Q: What does r²SCAN+rVV10 give for Hg<sub>7</sub>InS<sub>6</sub>Cl<sub>5</sub> in P-1, no. 2?
A: The electron effective mass is 0.36 mₑ.

Task: estimate the r²SCAN result for Pd8SbP2 in C2/m.
Answer: partial DOS of Pd 4d states at E<sub>F</sub> per eV and Pd atom 0.23, partial DOS of Sb 5s states at E<sub>F</sub> per eV and Sb atom 0.069, partial DOS of Sb 5p states at E<sub>F</sub> per eV and Sb atom 0.35 and partial DOS of P 3p states at E<sub>F</sub> per eV and P atom 0.38

Task: estimate the r²SCAN result for YCuZn in C2/m, no. 12 (remark: metallic, and in good metals electrons carry most of the heat).
Answer: electronic thermal conductivity LσT at 300 K (Wiedemann–Franz) 21 W/mK, K/μ 3.17, compressional wave velocity 4.24 km s⁻¹, transverse acoustic velocity 2.00 km s⁻¹, mean acoustic wave velocity 2.25 km s⁻¹, θ<sub>Debye</sub> 253 K and minimum lattice thermal conductivity κ<sub>min</sub> 0.65 W/mK

Task: estimate the r²SCAN+D3(BJ) result for the MgCu<sub>2</sub>GeSe<sub>4</sub>(100) surface in I-42m, no. 121 (8.6 Å slab).
Answer: surface energy 1.04 J/m2

Q: What does r²SCAN give for Sc5ZrPd6 in Immm?
A: The volume per atom is 18.1 Å^3/atom.

Task: estimate the r²SCAN result for Zr<sub>2</sub>TiPt<sub>4</sub>Sb<sub>4</sub> in I-42m, no. 121.
Answer: ordinary index of refraction n<sub>o</sub> (E ⊥ c) 4.106 and n (E ∥ c) 4.022

Task: estimate the r²SCAN result for the La<sub>6</sub>SbBi<sub>5</sub>(010) surface in C2/m, no. 12 (13.9 Å slab).
Answer: surface energy 0.93 J/m2

Q: What does r²SCAN give for YPt<sub>2</sub>Ag in I4/mmm, no. 139?
A: The reflectance at a wavelength of 450 nm is 54 %, the reflectance at a wavelength of 550 nm is 58 %, the reflectance at a wavelength of 633 nm is 57 % and the reflectance at a wavelength of 650 nm is 57 %.

Q: What does r²SCAN give for Ba<sub>2</sub>RhZn<sub>3</sub>Ge<sub>4</sub> in P-4m2, no. 115?
A: The hyperbolic bandwidth is 0.00 eV and the average interband ε₂ between 800 and 2500 nm is 34.

Q: What does PET-OMAD-S (machine-learned potential) give for ordered ZnGeP<sub>1.5</sub>Sb<sub>0.5</sub> in C2, no. 5?
A: The lowest zone-center optical phonon frequency (negative if imaginary) is 74.63 cm^-1.

Q: What does r²SCAN give for MnNiSi in P-62m, no. 189?
A: The partial DOS of Mn 3d states at E<sub>F</sub> per eV and Mn atom is 0.30, the partial DOS of Ni 3d states at E<sub>F</sub> per eV and Ni atom is 0.22 and the partial DOS of Si 3p states at E<sub>F</sub> per eV and Si atom is 0.14.

Q: What does r²SCAN+rVV10 give for Cs2Pm2PuS6 in C2/m (remark: 4f levels left out)?
A: The energy above the convex hull is 20 meV per atom, the D<sub>calc</sub> is 4.64 g/cc and the net magnetisation without the 4f contribution is 0.00 μB per formula unit.

Task: estimate the r²SCAN result for SrSbAsO<sub>6</sub> in P312, no. 149.
Answer: max. phonon frequency 728 cm^-1, ω<sub>LO</sub>,max at Γ 728 cm^-1, average phonon wavenumber 398 cm^-1, Debye temperature Θ<sub>D</sub> based on the mean phonon frequency ⟨ω⟩ 763 K, widest gap in the phonon density of states 46 cm^-1 and phonon zero-point energy E<sub>ZP</sub> 74.0 meV per atom

Q: What does r²SCAN+D4 give for Na<sub>2</sub>Li<sub>2</sub>CaP<sub>2</sub> in R-3m, no. 166 (uniaxial strain ε = -1.6% along [1-100])?
A: The average high-frequency dielectric constant is 6.515 and the directionally averaged long-wavelength refractive index is 2.552.

Task: estimate the r²SCAN+rVV10 result for Y<sub>7</sub>BiP<sub>5</sub> in Cmcm, no. 63.
Answer: calculated band-gap energy 0.00 eV

Task: estimate the r²SCAN result for FeP<sub>4</sub> in C222<sub>1</sub>, no. 20 (temp. 600 K).
Answer: cubic-to-harmonic force ratio in percent at classical thermal displacements 17, four-phonon share of heat-carrying phonon scattering in per cent 7 and percentage contribution of tunneling to thermal conductivity 1

Task: estimate the r²SCAN result for Cd<sub>2</sub>ZnS<sub>3</sub> in P3m1, no. 156.
Answer: lowest zone-center optical phonon frequency (negative if imaginary) 37.36 cm^-1

Task: estimate the r²SCAN result for Ca<sub>2</sub>NiSn<sub>3</sub> in Cm, no. 8.
Answer: partial DOS of Ca 3d states at E<sub>F</sub> per eV and Ca atom 0.47, partial DOS of Ni 3d states at E<sub>F</sub> per eV and Ni atom 0.55, partial DOS of Sn 5s states at E<sub>F</sub> per eV and Sn atom 0.077 and partial DOS of Sn 5p states at E<sub>F</sub> per eV and Sn atom 0.49

Q: What does r²SCAN+rVV10 give for orthorhombic ScSi (001) on top of cubic CaF<sub>2</sub> (111), fit 3 (remark: this method failed a lab check: work of separation)?
A: The work of separation W<sub>sep</sub> is 0.718 J/m2.

Q: What does r²SCAN give for ScHf<sub>5</sub> in Cm, no. 8?
A: The density of states at the Fermi level is 0.64 per eV per atom.

Task: estimate the LDA result for ordered Zn<sub>0.25</sub>Cd<sub>0.25</sub>Hg<sub>0.5</sub>Se<sub>0.25</sub>Te<sub>0.75</sub> in Pmm2, no. 25.
Answer: lowest zone-center optical phonon frequency (negative if imaginary) 23.86 cm^-1

Q: What does r²SCAN give for Cu7O3 in Pmmm?
A: The D<sub>calc</sub> is 7.41 g/cc, the E<sub>compound</sub> − E<sub>competing</sub> phases is 29 meV per atom, the atomization energy per atom is 4.01 eV per atom and the density of states at the Fermi level is 0.16 per eV per atom.

Q: What does r²SCAN+rVV10 give for orthorhombic Nb<sub>2</sub>C (100) on top of cubic Rh<sub>2</sub>P (111)?
A: The work of separation W<sub>sep</sub> is 3.98 J/m2, the closest atomic contact across the interface is 2.09 Å and the contact potential difference Φ(film) − Φ(substrate) is -1.15 eV.

Q: What does r²SCAN give for Sr<sub>5</sub>In<sub>5</sub>Sn in P-6m2, no. 187?
A: The interband part of Im ε(ω) at a photon energy of 0.5 eV is 28, the interband part of Im ε(ω) at a photon energy of 0.75 eV is 22, the interband part of Im ε(ω) at a photon energy of 1 eV is 33, the interband part of Im ε(ω) at a photon energy of 1.25 eV is 38, the interband part of Im ε(ω) at a photon energy of 1.5 eV is 31 and the interband part of Im ε(ω) at a photon energy of 2 eV is 21.

Task: estimate the r²SCAN result for Ta<sub>2</sub>Nb<sub>10</sub>InSn<sub>3</sub> in Pmmm, no. 47.
Answer: plasma frequency 3.01 eV, Fermi velocity v<sub>F</sub> (rms) 2.25 ×10⁵ m/s, ρ·λ 13.2 ×10⁻¹⁶ Ω m², min. plasma freq. 2.86 eV, largest principal value of ω<sub>p</sub> 3.19 eV and figure of merit ρλ along the optimal transport axis 12.6 ×10⁻¹⁶ Ω m²

Q: What does r²SCAN+rVV10 give for Ba<sub>2</sub>Sc<sub>2</sub>Sb<sub>2</sub>As in I4/mmm, no. 139?
A: The wavelength of the reflectance dip is 390 nm and the reflectivity at the dip wavelength is 37 %.

Q: What does r²SCAN+DMFT at 600 K with a fixed double counting, paramagnetic give for Fe<sub>7</sub>Ni<sub>2</sub> in P-3m1, no. 164 (double counting: fixed, kelvin: 600)?
A: The band gap of the paramagnetic state from DMFT is 0.0 eV.

Task: estimate the r²SCAN+rVV10 result for ordered Rb<sub>2</sub>AuBr<sub>0.5</sub>Cl<sub>0.5</sub> in P2/m, no. 10.
Answer: electron effective mass for density of states calculations 0.44 mₑ, conduction-band effective DOS at 300 K 7.2e+18 per cm³, gap to the next-higher conduction band 0.11 eV, hole effective mass 3.9 mₑ, hole DOS mass m<sub>dh</sub> 9.9 mₑ and effective DOS N<sub>v</sub> (T = 300 K) 7.9e+20 per cm³

Q: What does r²SCAN give for Zr<sub>13</sub>S<sub>24</sub> in P-1, no. 2?
A: The second-order elastic constant C<sub>45</sub> is -4.8 GPa, the second-order elastic constant C<sub>46</sub> is 2.9 GPa and the second-order elastic constant C<sub>56</sub> is 0.2 GPa.

Task: estimate the r²SCAN result for Se in Pm-3m, no. 221.
Answer: density of states N(E) averaged over approximately E<sub>F</sub> ± 0.2 eV 0.488 states/eV per atom and ⟨v<sub>F</sub>⟩ 15.99 10⁵ m/s

Q: What does r²SCAN+rVV10 give for orthorhombic CrB (010) on top of tetragonal TeO<sub>2</sub> (101)?
A: The closest atomic contact across the interface is 1.60 Å and the interfacial dipole is -0.35 eV.

Task: estimate the r²SCAN+rVV10 result for C<sub>18</sub>H<sub>10</sub>Cd<sub>2</sub>N<sub>4</sub>O<sub>12</sub> in C2/m, no. 12.
Answer: avg. Bader charge (Cd) 1.40 e, avg. Bader charge (C) 0.75 e, avg. Bader charge (O) -1.21 e, avg. Bader charge (N) -1.29 e and avg. Bader charge (H) 0.34 e